{"formula": "SbB₃N₄", "sg": "P4̄m2", "xc": "PET-OMat-S (machine-learned potential)", "unit cell volume (8 atoms) [Å³]": 65.95}
{"formula": "Zn3GaN3", "sg": "P21/c", "xc": "r²SCAN", "unit cell volume [Å³]": 647.9, "number of formula units Z": 8, "volume per atom [Å³]": 11.57}
{"formula": "Sr₂SiGeN₄", "sg": "I4̄", "xc": "GGA-PBEsol", "unit cell volume [Å³]": 216.9, "number of formula units Z": 2}
{"formula": "Co₂Ni₄Cu", "sg": "I4/mmm", "xc": "r²SCAN", "unit cell volume (Z = 2) [Å³]": 149.4}
{"formula": "V₂O₃", "sg": "Pnma", "xc": "GGA-PBE", "unit cell volume [Å³]": 188.7, "number of atoms in the cell": 20, "volume per atom [Å³]": 9.437}
{"formula": "SrRhNiSb₂", "sg": "P4/nmm", "xc": "GGA-PBEsol", "unit cell volume [Å³]": 206.5, "number of atoms in the cell": 10}
{"formula": "CuAlO₂", "sg": "P4/mmm", "xc": "vdW-DF-cx", "unit cell volume (Z = 1) [Å³]": 42.17}
{"formula": "RuZnO4", "sg": "P2/c", "xc": "GGA-PBEsol", "unit cell volume (Z = 2) [Å³]": 126.0}
{"formula": "MoBr₃", "sg": "Pmmn", "xc": "r²SCAN", "unit cell volume [Å³]": 501.4, "number of atoms in the cell": 16}
{"formula": "CrV₃O₈", "sg": "Cm", "xc": "r2SCAN+U", "unit cell volume (24 atoms) [Å³]": 272.4}
{"formula": "Ta₂V₄W₅", "sg": "P1̄", "xc": "r²SCAN", "unit cell volume [Å³]": 168.6, "number of atoms in the cell": 11}
{"formula": "SrCu(TeO₃)₂", "sg": "C2/c", "xc": "r2SCAN+U", "unit cell volume [Å³]": 662.8, "number of formula units Z": 4}
{"formula": "Mg₂Rh₂Ge₃", "sg": "C2/m", "xc": "r²SCAN", "unit cell volume [Å³]": 232.7, "number of atoms in the cell": 14}
{"formula": "YAl2", "sg": "Fd-3m", "xc": "GGA-PBE", "unit cell volume [Å³]": 489.2, "number of formula units Z": 8}
{"formula": "RuSi₄P₄", "sg": "P1", "xc": "r²SCAN", "unit cell volume (9 atoms) [Å³]": 151.4}
{"formula": "LiCuMnS2", "sg": "I212121", "xc": "r²SCAN", "unit cell volume (20 atoms) [Å³]": 351.4, "volume per atom [Å³]": 17.57}
{"formula": "zinc blende BP", "xc": "r²SCAN", "unit cell volume [Å³]": 93.08, "number of formula units Z": 4}
{"formula": "Re3P7", "sg": "Im-3m", "xc": "r²SCAN", "unit cell volume [Å³]": 584.8, "number of formula units Z": 4}
{"formula": "TiSb₂", "sg": "I4/mcm", "xc": "r2SCAN+D4", "unit cell volume (Z = 4) [Å³]": 257.0}
{"formula": "O3-type KCrO₂", "xc": "r2SCAN+U", "unit cell volume (hexagonal axes) [Å³]": 144.2, "number of formula units Z": 3}
{"formula": "CsNa2P", "sg": "P-6m2", "xc": "LAK", "unit cell volume [Å³]": 274.4, "number of formula units Z": 2, "volume per atom [Å³]": 34.30}
{"formula": "yellow-phase CsPbI₃", "xc": "GGA-PBE", "unit cell volume (Z = 4) [Å³]": 969.4, "volume per atom [Å³]": 48.47}
{"formula": "Ta3Sn", "sg": "Pm-3n", "xc": "GGA-PBE", "unit cell volume (Z = 2) [Å³]": 151.6}
{"formula": "Ba₂BiTaO₆", "sg": "Pmm2", "xc": "PET-OMAD-S (machine-learned potential)", "unit cell volume (10 atoms) [Å³]": 174.4}
{"formula": "Be8Se7O", "sg": "P3m1", "xc": "GGA-PBEsol", "unit cell volume [Å³]": 246.7, "number of formula units Z": 1}
{"formula": "AlB2-type YB₂", "sg": "P6/mmm", "xc": "GGA-PBEsol", "unit cell volume [Å³]": 35.47, "number of formula units Z": 1}
{"formula": "Li₂PtH₆", "sg": "Fm3̄m", "xc": "r²SCAN", "unit cell volume [Å³]": 295.4, "number of atoms in the cell": 36, "volume per atom [Å³]": 8.204}
{"formula": "MoTe", "sg": "C2/m", "xc": "r2SCAN+rVV10", "unit cell volume (24 atoms) [Å³]": 631.4}
{"formula": "BaTe4O9", "sg": "C2/c", "xc": "r²SCAN", "unit cell volume [Å³]": 1920, "number of atoms in the cell": 112, "volume per atom [Å³]": 17.14}
{"formula": "Hf₂TaMo₃", "sg": "P4mm", "xc": "GGA-PBEsol", "unit cell volume [Å³]": 104.1, "number of atoms in the cell": 6, "volume per atom [Å³]": 17.35}
{"formula": "Ba₂Fe₂Al₂H₁₃", "sg": "P312", "xc": "r²SCAN", "unit cell volume [Å³]": 190.2, "number of formula units Z": 1}
{"formula": "HfMoCu", "sg": "P4/nmm", "xc": "HSE12", "unit cell volume (Z = 2) [Å³]": 97.31}